Calculated properties

## Hg₃Sb₂Br₂ [P-1]
r²SCAN+rVV10 results
mean Bader charge (Hg): 0.16 e
mean Bader charge (Sb): 0.24 e
mean Bader charge (Br): -0.48 e

## Sr₃Mg₄Sn₄ [Immm]
DFT (r2SCAN) results
mean Bader charge (Sr): 1.34 e
mean Bader charge (Mg): 1.42 e
mean Bader charge (Sn): -2.42 e

## EuPd₂Sn₂ [P4/nmm]
DFT (r2SCAN) results
mean Bader charge (Eu): 1.40 e
mean Bader charge (Pd): -0.89 e
mean Bader charge (Sn): 0.18 e

## NbWTe₄ [Cm]
r²SCAN+rVV10 results
mean Bader charge (Nb): 1.13 e
mean Bader charge (W): 0.57 e
mean Bader charge (Te): -0.42 e

## Rb₃Ce₂ThSe₆ [C2/m]
r²SCAN+rVV10 results
mean Bader charge (Rb): 0.78 e
mean Bader charge (Ce): 1.73 e
mean Bader charge (Th): 2.18 e
mean Bader charge (Se): -1.33 e

## Mg5Hg3 [P63/mcm]
DFT (r2SCAN) results
mean Bader charge (Mg): 1.49 e
mean Bader charge (Hg): -2.49 e

## Ti4Al [Imma]
DFT (r2SCAN) results
mean Bader charge (Ti): 0.33 e
mean Bader charge (Al): -1.26 e

## AgCrHfSe4 [Imma]
DFT (r2SCAN) results
mean Bader charge (Ag): 0.37 e
mean Bader charge (Cr): 1.28 e
mean Bader charge (Hf): 2.13 e
mean Bader charge (Se): -0.94 e

## Ba₂Pd₅Au₅ [Pmmm]
DFT (r2SCAN) results
mean Bader charge (Ba): 1.39 e
mean Bader charge (Pd): -0.19 e
mean Bader charge (Au): -0.36 e

## B2 MgPd
DFT (r2SCAN) results
mean Bader charge (Mg): 1.58 e
mean Bader charge (Pd): -1.58 e

## Mn(NO3)2 [Pa-3]
r²SCAN+U results
mean Bader charge (Mn): 1.64 e
mean Bader charge (N): 0.92 e
mean Bader charge (O): -0.58 e

## MgPd4Pt4 [I4/mmm]
DFT (r2SCAN) results
mean Bader charge (Mg): 1.64 e
mean Bader charge (Pd): -0.13 e
mean Bader charge (Pt): -0.28 e

## Ti₂Zn₃ [I4/mmm]
DFT (r2SCAN) results
mean Bader charge (Ti): 1.01 e
mean Bader charge (Zn): -0.68 e

## MnZn₂ [P-62m]
DFT (r2SCAN) results
mean Bader charge (Mn): 0.42 e
mean Bader charge (Zn): -0.21 e

## ThHfCo2H6 [R-3m]
DFT (r2SCAN) results
mean Bader charge (Th): 2.20 e
mean Bader charge (Hf): 1.75 e
mean Bader charge (Co): -0.34 e
mean Bader charge (H): -0.55 e

## Zr4Co3Rh [Pm]
DFT (r2SCAN) results
mean Bader charge (Zr): 1.40 e
mean Bader charge (Co): -1.30 e
mean Bader charge (Rh): -1.70 e

## RbNpWO₆ [Imma]
r²SCAN+U results
mean Bader charge (Rb): 0.93 e
mean Bader charge (Np): 2.78 e
mean Bader charge (W): 3.26 e
mean Bader charge (O): -1.16 e

## VIrB3 [Cmcm]
DFT (r2SCAN) results
mean Bader charge (V): 1.34 e
mean Bader charge (Ir): -0.29 e
mean Bader charge (B): -0.35 e

## Ba3Au8Zn3 [C2/m]
DFT (r2SCAN) results
mean Bader charge (Ba): 1.35 e
mean Bader charge (Au): -0.67 e
mean Bader charge (Zn): 0.42 e

## Sr₂RhCu₃As₄ [P-4m2]
DFT (r2SCAN) results
mean Bader charge (Sr): 1.41 e
mean Bader charge (Rh): -0.43 e
mean Bader charge (Cu): 0.07 e
mean Bader charge (As): -0.65 e

## CoBrF [C2/m]
r²SCAN+U+rVV10 results
mean Bader charge (Co): 1.34 e
mean Bader charge (Br): -0.56 e
mean Bader charge (F): -0.78 e

## FrAgThTe₃ [Cmcm]
r²SCAN+rVV10 results
mean Bader charge (Fr): 0.79 e
mean Bader charge (Ag): 0.02 e
mean Bader charge (Th): 2.05 e
mean Bader charge (Te): -0.95 e

## Ba₃MgAg₃ [C2/m]
DFT (r2SCAN) results
mean Bader charge (Ba): 1.08 e
mean Bader charge (Mg): 0.94 e
mean Bader charge (Ag): -1.40 e

## Au₄BiSb [F-43m]
DFT (r2SCAN) results
mean Bader charge (Au): -0.25 e
mean Bader charge (Bi): 0.65 e
mean Bader charge (Sb): 0.33 e

## Cr₂Rh₅ [C2/c]
DFT (r2SCAN) results
mean Bader charge (Cr): 0.90 e
mean Bader charge (Rh): -0.36 e

## Ga(NO₂)(NO₃)₄ [C2]
r²SCAN+rVV10 results
mean Bader charge (Ga): 2.02 e
mean Bader charge (N): 0.94 e
mean Bader charge (O): -0.48 e

## SnReO₄Cl [Pmn2₁]
r²SCAN+rVV10 results
mean Bader charge (Sn): 1.52 e
mean Bader charge (Re): 2.97 e
mean Bader charge (O): -0.95 e
mean Bader charge (Cl): -0.68 e

## C₁₄H₂₀O₅ [P2₁]
r²SCAN+rVV10 results
mean Bader charge (C): 0.24 e
mean Bader charge (H): 0.13 e
mean Bader charge (O): -1.17 e

## Ni₃CoSe₈ [C2/m]
r²SCAN+rVV10 results
mean Bader charge (Ni): 0.48 e
mean Bader charge (Co): 0.54 e
mean Bader charge (Se): -0.25 e

## BaLaZnRuO₆ [I-4]
DFT (r2SCAN) results
mean Bader charge (Ba): 1.58 e
mean Bader charge (La): 2.18 e
mean Bader charge (Zn): 1.40 e
mean Bader charge (Ru): 2.06 e
mean Bader charge (O): -1.20 e

## ThCr2Si2-type PrCo₂Si₂
DFT (r2SCAN) results
mean Bader charge (Pr): 1.56 e
mean Bader charge (Co): -0.54 e
mean Bader charge (Si): -0.24 e

## PaHfMoO₆ [P-31c]
r²SCAN+U results
mean Bader charge (Pa): 2.93 e
mean Bader charge (Hf): 2.67 e
mean Bader charge (Mo): 2.05 e
mean Bader charge (O): -1.28 e